SrRuO3(010) deposited on GaP(100)
functional: r2SCAN+rVV10
remark: this method failed a lab check: work of separation
interfacial work of separation: 2.12 J/m^2

Nb3Pt(111) deposited on BiPO4(0001)
functional: r2SCAN+rVV10
remark: this method failed a lab check: work of separation
interfacial work of separation: 2.53 J/m^2

NiAl(110) deposited on RbLuO2(10-14), lattice match 3
functional: r2SCAN+rVV10
remark: this method failed a lab check: work of separation
interfacial work of separation: 0.816 J/m^2

PrPt2(110) deposited on Li3Sb(110), lattice match 2
functional: r2SCAN+rVV10
remark: this method failed a lab check: work of separation
interfacial work of separation: 1.81 J/m^2

YZn(100) deposited on cubic TaN(100)
functional: r2SCAN+rVV10
interfacial work of separation: 2.70 J/m^2
minimum distance across the interface d_min: 2.39 Å
ΔΦ (YZn relative to TaN): 0.130 eV

Nb3S4(10-10) deposited on PbSe(100)
functional: r2SCAN+rVV10
remark: this method failed a lab check: work of separation
interfacial work of separation: 0.96 J/m^2

Pd3Sn(100) deposited on As2Te3(100)
functional: r2SCAN+rVV10
remark: this method failed a lab check: work of separation
interfacial work of separation: 1.98 J/m^2

TiN(100) deposited on AlN(10-10)
functional: r2SCAN+rVV10
remark: this method failed a lab check: work of separation
interfacial work of separation: 1.48 J/m^2

Ce(111) on LiF(001) (rock salt structure)
functional: r2SCAN+rVV10
remark: this method failed a lab check: a work of adhesion's change between two substrates
interfacial work of separation: 0.44 J/m^2
work of adhesion Wad (at most 2γ_metal): 0.44 J/m^2
contact angle: 134 degrees

Fm-3m NaCl(100) on I-42d CuAlTe2(001)
functional: r2SCAN+rVV10
interfacial work of separation: 0.116 J/m^2
minimum distance across the interface d_min: 3.69 Å
interfacial dipole shift: -0.0380 eV

Pt(111)–Mg-terminated KMgF3(001) (cubic perovskite type) interface
functional: r2SCAN+rVV10
remark: this method failed a lab check: a work of adhesion's change between two substrates
interfacial work of separation: 0.58 J/m^2
work of adhesion Wad (at most 2γ_metal): 0.58 J/m^2
contact angle: 137 degrees

Fddd Sc2Se3(001) on P42/mnm MgF2(100)
functional: r2SCAN+rVV10
interfacial work of separation: 0.44 J/m^2
minimum distance across the interface d_min: 2.10 Å
interfacial dipole shift: -0.05 eV

Fm-3m K2Te(110) on Aem2 Bi2TeO5(100)
functional: r2SCAN+rVV10
interfacial work of separation: 0.387 J/m^2
minimum distance across the interface d_min: 2.72 Å
interfacial dipole shift: -0.478 eV

Co2Si(001) deposited on cubic CdSe(110)
functional: r2SCAN+rVV10
remark: this method failed a lab check: work of separation
interfacial work of separation: 1.59 J/m^2

RuP2(001) deposited on ZnSiN2(120)
functional: r2SCAN+rVV10
interfacial work of separation: 2.55 J/m^2
minimum distance across the interface d_min: 1.76 Å
interfacial dipole shift: 0.476 eV

CaZrO3(010) deposited on Bi2OS2(001)
functional: r2SCAN+rVV10
interfacial work of separation: 1.15 J/m^2
minimum distance across the interface d_min: 2.78 Å
interfacial dipole shift: -0.435 eV

GaSb(110) deposited on Cu3VSe4(110)
functional: r2SCAN+rVV10
interfacial work of separation: 0.674 J/m^2
minimum distance across the interface d_min: 2.33 Å
interfacial dipole shift: 0.299 eV

Sn(101) deposited on YSF(0001)
functional: r2SCAN+rVV10
remark: this method failed a lab check: work of separation
interfacial work of separation: 0.290 J/m^2

PdSi(111) deposited on PtSn(10-10)
functional: r2SCAN+rVV10
interfacial work of separation: 2.27 J/m^2
minimum distance across the interface d_min: 2.37 Å
ΔΦ (PdSi relative to PtSn): 0.35 eV

HgIn(11-20) deposited on BaAl2O4(0001)
functional: r2SCAN+rVV10
remark: this method failed a lab check: work of separation
interfacial work of separation: 0.93 J/m^2

ZrSi(010) deposited on CuRhO2(01-12)
functional: r2SCAN+rVV10
remark: this method failed a lab check: work of separation
interfacial work of separation: 2.64 J/m^2

Au(111) deposited on Ba2ZrS4(001)
functional: r2SCAN+rVV10
remark: this method failed a lab check: work of separation
interfacial work of separation: 0.879 J/m^2

HfSe3(001) deposited on MgS(100)
functional: r2SCAN+rVV10
interfacial work of separation: 0.355 J/m^2
minimum distance across the interface d_min: 3.21 Å
interfacial dipole shift: -0.475 eV

Im-3m Fe(110) on P42/mnm MgF2(100)
functional: r2SCAN+rVV10
remark: this method failed a lab check: work of separation
interfacial work of separation: 0.605 J/m^2

SiSe2(010) deposited on TiCoSb(110), lattice match 2
functional: r2SCAN+rVV10
interfacial work of separation: 0.862 J/m^2
minimum distance across the interface d_min: 2.27 Å
interfacial dipole shift: 0.0564 eV

RbDyO2(10-14) deposited on CuGaS2(110)
functional: r2SCAN+rVV10
interfacial work of separation: 0.755 J/m^2
minimum distance across the interface d_min: 1.82 Å
interfacial dipole shift: -2.23 eV

Li2Se(110) deposited on AlInN2(100) [wurtzite (11-20)]
functional: r2SCAN+rVV10
interfacial work of separation: 1.20 J/m^2
minimum distance across the interface d_min: 1.93 Å
interfacial dipole shift: -0.993 eV

Pt3Ge(101) deposited on Ca3VN3(010)
functional: r2SCAN+rVV10
remark: this method failed a lab check: work of separation
interfacial work of separation: 1.95 J/m^2

KAuO2(001) deposited on CdCN2(11-20)
functional: r2SCAN+rVV10
interfacial work of separation: 0.42 J/m^2
minimum distance across the interface d_min: 2.46 Å
interfacial dipole shift: -2.56 eV

Nb2Se3(10-1) deposited on Co2Si(001), lattice match 2
functional: r2SCAN+rVV10
interfacial work of separation: 1.24 J/m^2
minimum distance across the interface d_min: 2.27 Å
ΔΦ (Nb2Se3 relative to Co2Si): 0.0449 eV

Tl(0001)–TaN-terminated Ta2N(−12−11) (ε-Fe2N type) interface
functional: r2SCAN+rVV10
interfacial work of separation: 1.72 J/m^2
work of adhesion Wad (at most 2γ_metal): 0.938 J/m^2
contact angle: 0 degrees
interface spacing: 2.46 Å

CdSiAs2(110) deposited on InGaP2(100) [zincblende (110)]
functional: r2SCAN+rVV10
interfacial work of separation: 1.61 J/m^2
closest atomic contact across the interface: 2.29 Å
potential step due to the interface dipole: -0.27 eV